{"compound": "ScBiSe3", "space_group": "P21/m", "method": "PBEsol", "volume [Å³ per atom]": 27}
{"compound": "Mn8Ga", "space_group": "I4/mmm", "method": "r²SCAN", "remark": "doubtful: a missing or small moment may come from starting with too little spin, or none", "volume [Å³ per atom]": 11}
{"compound": "orthorhombic La2 O5 Sn1", "space_group": "Pnma", "method": "r²SCAN", "volume [Å³ per atom]": 16}
{"compound": "orthorhombic Ag3 Cl3 F1", "space_group": "Cmcm", "method": "r2SCAN+rVV10", "volume [Å³ per atom]": 20}